DFT results

[r2SCAN+rVV10] ZrRb2Te3 (P21/c): E_f = -1.22 eV/atom